Computed values

Sc5InGa4 in P4/mmm; DFT-r2SCAN; interband part of Im ε(ω) at a photon energy of 0.5 eV 42; interband part of Im ε(ω) at a photon energy of 0.75 eV 30; interband part of Im ε(ω) at a photon energy of 1 eV 33; interband part of Im ε(ω) at a photon energy of 1.25 eV 36; interband part of Im ε(ω) at a photon energy of 1.5 eV 34; interband part of Im ε(ω) at a photon energy of 2 eV 24
BiSnPt₂ in Pmmn, #59; DFT-r2SCAN; interband part of Im ε(ω) at a photon energy of 3 eV 10; interband part of Im ε(ω) at a photon energy of 5 eV 7.6